Calculated properties

Crystal & Space group & Method & Result \\
\hline
Ti$_6$Al$_2$O & No. 225 & HSE06 & conventional cell volume 534.8 Å³; number of atoms in the cell 36 \\
CaY$_4$ReIr$_2$AlH$_{24}$ & No. 160 & r2SCAN & cell volume (hexagonal axes) 1002 Å³; number of formula units Z 3; volume per atom 10.12 Å³ \\
AgSnBi$_2$Te$_4$ & No. 10 & r2SCAN-L & cell volume (8 atoms) 251.8 Å³ \\
Cd$_3$SbI$_3$ & No. 221 & SCAN & unit-cell volume (7 atoms) 226.4 Å³ \\
Ca$_5$Te$_4$S & No. 71 & r2SCAN+rVV10 & unit cell volume 601.8 Å³; number of formula units Z 2 \\
cubic ruthenium ditelluride & - & PBEsol & unit-cell volume (12 atoms) 262.8 Å³ \\
PbCO$_2$Cl & No. 12 & r2SCAN & unit cell volume 330.1 Å³; number of atoms in the cell 20; volume per atom 16.50 Å³ \\
AlB3N4 & P-6m2 & PBE+D3(BJ) & cell volume V (Z = 1) 85.27 Å³ \\